Simulation summary

## Ba1 La2 O4 [Fd-3m]
r²SCAN results
barium electric field gradient (Vzz): 0.00 ×10²¹ V/m²
lanthanum electric field gradient (Vzz): -17.1 ×10²¹ V/m²
lanthanum electric field gradient (EFG) asymmetry parameter: 0.00
La NQCC (absolute value): 85.2 MHz
highest La NQR frequency: 18.2 MHz
oxygen electric field gradient (Vzz): -0.59 ×10²¹ V/m²

## In1 La1 [P4/mmm]
r²SCAN results
lanthanum electric field gradient (Vzz): -5.35 ×10²¹ V/m²
lanthanum electric field gradient (EFG) asymmetry parameter: 0.00
La NQCC (absolute value): 26.7 MHz
highest La NQR frequency: 5.71 MHz
indium electric field gradient (Vzz): -11.0 ×10²¹ V/m²
indium electric field gradient (EFG) asymmetry parameter: 0.00

## Cs2 H6 O12 Sn1 [P-3]
r²SCAN+rVV10 results
hydrogen electric field gradient (Vzz): 2.52 ×10²¹ V/m²
hydrogen electric field gradient (EFG) asymmetry parameter: 0.25
H NQCC (absolute value): 0.174 MHz
highest H NQR frequency: 0.142 MHz

## Co2 Ir1 Pt2 Rh2 [C2/m]
r²SCAN results
cobalt electric field gradient (Vzz): 3.02 ×10²¹ V/m²
cobalt electric field gradient (EFG) asymmetry parameter: 0.82
Co NQCC (absolute value): 30.7 MHz
highest Co NQR frequency: 6.11 MHz
rhodium electric field gradient (Vzz): -0.51 ×10²¹ V/m²

## Cd1 Co1 Ho4 [F-43m]
r²SCAN results
cobalt electric field gradient (Vzz): 6.07 ×10²¹ V/m²
cobalt electric field gradient (EFG) asymmetry parameter: 0.00
Co NQCC (absolute value): 61.7 MHz
highest Co NQR frequency: 13.2 MHz
cadmium electric field gradient (Vzz): 0.42 ×10²¹ V/m²
cadmium electric field gradient (EFG) asymmetry parameter: 0.00

## Nb3PtN [Cmcm]
r²SCAN results
nitrogen electric field gradient (Vzz): -0.67 ×10²¹ V/m²
nitrogen electric field gradient (EFG) asymmetry parameter: 0.10
N NQCC (absolute value): 0.331 MHz
highest N NQR frequency: 0.257 MHz

## AuSe4S2Cl2 [P-1]
r²SCAN+rVV10 results
sulfur electric field gradient (Vzz): -27.0 ×10²¹ V/m²
sulfur electric field gradient (EFG) asymmetry parameter: 0.42
S NQCC (absolute value): 45.3 MHz
highest S NQR frequency: 23.3 MHz
chlorine electric field gradient (Vzz): 18.1 ×10²¹ V/m²
chlorine electric field gradient (EFG) asymmetry parameter: 0.04

## Ba3 Cr1 O9 Sn2 [C2/m]
r²SCAN+U results
chromium electric field gradient (Vzz): -7.81 ×10²¹ V/m²
chromium electric field gradient (EFG) asymmetry parameter: 0.08
Cr NQCC (absolute value): 28.3 MHz
highest Cr NQR frequency: 14.2 MHz
tin electric field gradient (Vzz): -2.28 ×10²¹ V/m²
tin electric field gradient (EFG) asymmetry parameter: 0.13

## Ge2 N1 Sc2 Ti2 [I4/mmm]
r²SCAN results
scandium electric field gradient (Vzz): -3.12 ×10²¹ V/m²
scandium electric field gradient (EFG) asymmetry parameter: 0.04
Sc NQCC (absolute value): 16.6 MHz
highest Sc NQR frequency: 3.56 MHz
titanium electric field gradient (Vzz): -10.1 ×10²¹ V/m²
titanium electric field gradient (EFG) asymmetry parameter: 0.04

## Bi2 Cs3 La1 S6 [C2/m]
r²SCAN+rVV10 results
lanthanum electric field gradient (Vzz): 7.07 ×10²¹ V/m²
lanthanum electric field gradient (EFG) asymmetry parameter: 0.02
La NQCC (absolute value): 35.2 MHz
highest La NQR frequency: 7.55 MHz
bismuth electric field gradient (Vzz): -1.00 ×10²¹ V/m²
bismuth electric field gradient (EFG) asymmetry parameter: 0.10

## Fe1 K1 O4 Si1 [P6_3]
r²SCAN+U results
potassium electric field gradient (Vzz): -1.59 ×10²¹ V/m²
potassium electric field gradient (EFG) asymmetry parameter: 0.00
K NQCC (absolute value): 2.32 MHz
highest K NQR frequency: 1.16 MHz
iron electric field gradient (Vzz): 0.86 ×10²¹ V/m²
iron electric field gradient (EFG) asymmetry parameter: 0.00

## Ge1 Ir4 Mg1 Zn2 [P4/mmm]
r²SCAN results
magnesium electric field gradient (Vzz): -0.16 ×10²¹ V/m²
magnesium electric field gradient (EFG) asymmetry parameter: 0.00
Mg NQCC (absolute value): 0.756 MHz
highest Mg NQR frequency: 0.227 MHz
germanium electric field gradient (Vzz): 0.73 ×10²¹ V/m²
germanium electric field gradient (EFG) asymmetry parameter: 0.00

## Sn2 Sr1 Te4 [Cmcm]
r²SCAN+rVV10 results
strontium electric field gradient (Vzz): 4.09 ×10²¹ V/m²
strontium electric field gradient (EFG) asymmetry parameter: 0.07
Sr NQCC (absolute value): 30.2 MHz
highest Sr NQR frequency: 5.03 MHz
tin electric field gradient (Vzz): -12.6 ×10²¹ V/m²
tin electric field gradient (EFG) asymmetry parameter: 0.03

## Rb4ScPa3Te8 [R-3m]
r²SCAN+rVV10 results
scandium electric field gradient (Vzz): -0.53 ×10²¹ V/m²
scandium electric field gradient (EFG) asymmetry parameter: 0.00
Sc NQCC (absolute value): 2.83 MHz
highest Sc NQR frequency: 0.607 MHz

## Al2 Mg5 Sb6 [Pbam]
r²SCAN+rVV10 results
aluminum electric field gradient (Vzz): 0.37 ×10²¹ V/m²
aluminum electric field gradient (EFG) asymmetry parameter: 0.33
Al NQCC (absolute value): 1.32 MHz
highest Al NQR frequency: 0.387 MHz

## Cu1 Pd1 Y1 [Cmcm]
r²SCAN results
copper electric field gradient (Vzz): 5.35 ×10²¹ V/m²
copper electric field gradient (EFG) asymmetry parameter: 0.24
Cu NQCC (absolute value): 28.4 MHz
highest Cu NQR frequency: 14.4 MHz

## Al4 Gd1 Mo2 [I4/mmm]
r²SCAN results
gadolinium electric field gradient (Vzz): 3.25 ×10²¹ V/m²
gadolinium electric field gradient (EFG) asymmetry parameter: 0.00
Gd NQCC (absolute value): 99.8 MHz
highest Gd NQR frequency: 49.9 MHz
molybdenum electric field gradient (Vzz): -10.8 ×10²¹ V/m²
molybdenum electric field gradient (EFG) asymmetry parameter: 0.00

## Ir2 Rh1 Sn1 Y3 Zn2 [Amm2]
r²SCAN results
rhodium electric field gradient (Vzz): 3.78 ×10²¹ V/m²
zinc electric field gradient (Vzz): -1.66 ×10²¹ V/m²
zinc electric field gradient (EFG) asymmetry parameter: 0.63
Zn NQCC (absolute value): 4.89 MHz
highest Zn NQR frequency: 1.38 MHz

## Al1 N2 P1 Zr4 [P-6m2]
r²SCAN results
aluminum electric field gradient (Vzz): -5.21 ×10²¹ V/m²
aluminum electric field gradient (EFG) asymmetry parameter: 0.00
Al NQCC (absolute value): 18.5 MHz
highest Al NQR frequency: 5.54 MHz
phosphorus electric field gradient (Vzz): -0.16 ×10²¹ V/m²
phosphorus electric field gradient (EFG) asymmetry parameter: 0.00

## Al1 O8 S2 Tl1 [P-3m1]
r²SCAN results
sulfur electric field gradient (Vzz): -3.82 ×10²¹ V/m²
sulfur electric field gradient (EFG) asymmetry parameter: 0.00
S NQCC (absolute value): 6.41 MHz
highest S NQR frequency: 3.20 MHz

## Ce2PH4 [R-3m]
r²SCAN results
phosphorus electric field gradient (Vzz): 0.57 ×10²¹ V/m²
phosphorus electric field gradient (EFG) asymmetry parameter: 0.98

## Al1 Co1 Fe1 O4 [P4_1]
r²SCAN+U results
aluminum electric field gradient (Vzz): 0.31 ×10²¹ V/m²
aluminum electric field gradient (EFG) asymmetry parameter: 0.18
Al NQCC (absolute value): 1.10 MHz
highest Al NQR frequency: 0.329 MHz

## Cu4 Ge4 Mg3 [Immm]
r²SCAN results
copper electric field gradient (Vzz): -1.61 ×10²¹ V/m²
copper electric field gradient (EFG) asymmetry parameter: 0.60
Cu NQCC (absolute value): 8.54 MHz
highest Cu NQR frequency: 4.52 MHz

## Cu1 Si1 Zr4 [P4/mcc]
r²SCAN results
zirconium electric field gradient (Vzz): 5.82 ×10²¹ V/m²
zirconium electric field gradient (EFG) asymmetry parameter: 0.47
Zr NQCC (absolute value): 24.8 MHz
highest Zr NQR frequency: 7.14 MHz
copper electric field gradient (Vzz): 1.81 ×10²¹ V/m²
copper electric field gradient (EFG) asymmetry parameter: 0.00

## In3 Mo1 Ni12 [P4/mmm]
r²SCAN results
molybdenum electric field gradient (Vzz): 3.01 ×10²¹ V/m²
molybdenum electric field gradient (EFG) asymmetry parameter: 0.00
Mo NQCC (absolute value): 1.60 MHz
highest Mo NQR frequency: 0.480 MHz

## La5Pd2As [I4/mcm]
r²SCAN results
arsenic electric field gradient (Vzz): -2.81 ×10²¹ V/m²
arsenic electric field gradient (EFG) asymmetry parameter: 0.00
As NQCC (absolute value): 21.1 MHz
highest As NQR frequency: 10.6 MHz

## Ga9 Ni4 Sc11 [Cmmm]
r²SCAN results
nickel electric field gradient (Vzz): 5.58 ×10²¹ V/m²
nickel electric field gradient (EFG) asymmetry parameter: 0.74
Ni NQCC (absolute value): 21.9 MHz
highest Ni NQR frequency: 11.9 MHz

## P1 Rh1 Ru1 [Pnma]
r²SCAN results
ruthenium electric field gradient (Vzz): -2.28 ×10²¹ V/m²
ruthenium electric field gradient (EFG) asymmetry parameter: 0.76
Ru NQCC (absolute value): 25.4 MHz
highest Ru NQR frequency: 6.98 MHz
rhodium electric field gradient (Vzz): 3.38 ×10²¹ V/m²
rhodium electric field gradient (EFG) asymmetry parameter: 0.63

## Ag2 Ba3 Zn9 [Immm]
r²SCAN results
silver electric field gradient (Vzz): 11.0 ×10²¹ V/m²
silver electric field gradient (EFG) asymmetry parameter: 0.23

## Cu2 I4 Te1 [I4/m]
r²SCAN+rVV10 results
copper electric field gradient (Vzz): -0.54 ×10²¹ V/m²
copper electric field gradient (EFG) asymmetry parameter: 0.00
Cu NQCC (absolute value): 2.87 MHz
highest Cu NQR frequency: 1.44 MHz
tellurium electric field gradient (Vzz): -132 ×10²¹ V/m²
tellurium electric field gradient (EFG) asymmetry parameter: 0.00

## Ca2NiGa [R3m]
r²SCAN+rVV10 results
nickel electric field gradient (Vzz): 2.83 ×10²¹ V/m²
nickel electric field gradient (EFG) asymmetry parameter: 0.00
Ni NQCC (absolute value): 11.1 MHz
highest Ni NQR frequency: 5.55 MHz
gallium electric field gradient (Vzz): 9.67 ×10²¹ V/m²
gallium electric field gradient (EFG) asymmetry parameter: 0.00

## Fe7 Zn1 [I4/mmm]
r²SCAN results
zinc electric field gradient (Vzz): 1.03 ×10²¹ V/m²
zinc electric field gradient (EFG) asymmetry parameter: 0.00
Zn NQCC (absolute value): 3.05 MHz
highest Zn NQR frequency: 0.914 MHz